Calculated properties

Ga3Al3P4As2 [P3m1]; DFT (r2SCAN); volume: 21.2 Å3/atom
ZnCd4S5 [#160]; DFT (r2SCAN); frequency ω of the strongest infrared-active mode: 238 1/cm; band strength A of the most intense IR absorption: 996 km/mol; total infrared intensity: 2830 km/mol; highest polar LO phonon frequency: 330 1/cm
Ca2B6O11 [P21/c], V on Ca's site, site 4e at 0.42 0.16 0.64; r2SCAN with HSE06 band edges; 0–0 transition energy for electron capture starting from charge state +1: 4.89 eV; reorganization energy for electron capture by the q = +1 defect: 1.27 eV; mean phonon energy ħω for electron capture at q = +1: 86 meV; lower bound on the Huang–Rhys factor S for electron capture in charge state +1: 14.8; configuration-coordinate crossing-point barrier for electron capture by the +1 charge state: 2.57 eV; luminescence band maximum for radiative capture of an electron by the defect with charge +1: 3.62 eV
Tb5S7 [C2/m]; DFT (r2SCAN); K0: 84 GPa
a-W72Y15N13; DFT (r2SCAN) (remark: a learned potential made the glass; the alloy has partly unmixed); density d: 14.2 g/cc
a-(HfO2)0.9(BaO)0.1; r2SCAN+rVV10 (remark: a learned potential made the glass); ε∞: 4.15; static relative permittivity: 18.9
CoNiMnGa [#225], random solid solution; DFT (r2SCAN); average first-neighbour Co–Mn interatomic distance: 2.47 Å; average first-neighbour Co–Ga interatomic distance: 2.47 Å; average first-neighbour Ni–Mn interatomic distance: 2.49 Å; average first-neighbour Ni–Ga interatomic distance: 2.49 Å
Mg31CuO32 [#221]; r2SCAN shifted to the HSE06 gap; optical absorption edge at 10 μm⁻¹ (direct transitions only): 8.42 eV; coefficient of direct absorption for 589 nm light: 0.00 per μm; ideal solar cell efficiency for a 0.5 μm thick absorber with direct absorption only: 0.1 %